- BHfRh2Ru (P4/mmm, No. 123): r2SCAN real relative permittivity (n² − k²) at 633 nm 11, imaginary part of the dielectric constant at a wavelength of 633 nm 21
- CuIn5Sr (P4/mmm, No. 123): r2SCAN elastic shear modulus 16.0 GPa, Young's modulus (Y) 43.0 GPa, transverse contraction ratio 0.35, mass per unit volume 6.91 g cm⁻³, inverse volume compressibility 46.9 GPa, universal elastic anisotropy (A_U) 1.5
- AsCrNi (P-62m, No. 189): r2SCAN log-log slope of magnetic moment versus volume 1.05, inverse volume compressibility 138 GPa
- Fe2IrO6 (P42/mnm): r2SCAN Θ_CW 687 K
- MgRu2V(110) (P4/mmm, No. 123), 4.2 Å thick film: optB88-vdW WF 4.33 eV
- Dion–Jacobson perovskite Nb3O10RbSr2, p-type conduction: HSE06+SOC thermoelectric power at 900 K and a carrier density of 1e+18 cm⁻³ 831 uV/K, thermoelectric power at 900 K and a carrier density of 1e+19 cm⁻³ 633 uV/K, thermoelectric power at 900 K and a carrier density of 1e+20 cm⁻³ 434 uV/K, thermoelectric power at 900 K and a carrier density of 1e+21 cm⁻³ 233 uV/K
- Li2NiSi (F-43m), compare: mixture: RPBE RPBE equilibrium volume 12.00 A^3/atom, E_form (GGA-RPBE) -0.335 eV/atom
- chalcopyrite AgInS2 (I-42d), electrons: r2SCAN+SOC (remark: The undoped crystal's own electrons and holes change the coefficient by 10 μV/K or more up to 10¹⁸ per cm³ at 900 K, and the second set's often at heavier doping and lower temperature too. Those values hang on the gap, and on giving electrons and holes the same relaxation time. r2SCAN usually makes a gap too narrow. HSE06 gives these bands a gap of 1.48 eV) thermoelectric power at 600 K and a carrier density of 1e+18 cm⁻³ -336 uV/K, thermoelectric power at 600 K and a carrier density of 1e+19 cm⁻³ -158 uV/K, thermoelectric power at 600 K and a carrier density of 1e+20 cm⁻³ -53 uV/K